Computed values

Within r2SCAN+rVV10, Sn4Na3S8 (No. 10) is found to have a net moment of 0.00 μB/formula unit.
Rh5ThP2 (No. 71) was studied in DFT-r2SCAN, where its net moment per formula unit equals 0.00 μB.
Within HISS, Co4VHf3 (No. 123) (remark: another spin order may be lower) is found to have a net magnetic moment of 5.02 μB/formula unit.
Within r2SCAN+rVV10, PbRb2Se3 (No. 12) is found to have a magnetic moment of 0.00 μB per formula unit.
Within DFT-r2SCAN, barium dicarbide (BaC2) (No. 152) is found to have a net moment of 0.00 μB/formula unit.
Within DFT-r2SCAN, Fe17Y2C3 (No. 166) is found to have a net magnetic moment of 41.98 μB/formula unit.
Ni3Te4 (No. 12) was studied in r2SCAN+rVV10, where its magnetic moment per formula unit equals 0.00 μB.
TaNb2VO8 (No. 6) was studied in DFT-PBEsol (remark: another spin order may be lower), where its magnetic moment equals 2.59 μB per formula unit.
Cu6K2P5 (No. 139) was studied in DFT-r2SCAN, where its magnetic moment equals 0.00 μB per formula unit.
ScNb13N (P4/mmm) was studied in DFT-r2SCAN, where its total spin moment equals 0.00 μB per formula unit.
Within revTPSS, Al6Cr (No. 63) (remark: the magnetic order is undecided) is found to have a net magnetic moment of 0.60 μB per formula unit.
Mn3VTe8 (No. 166) was studied in DFT-r2SCAN, where its total magnetic moment equals 10.82 μB per formula unit.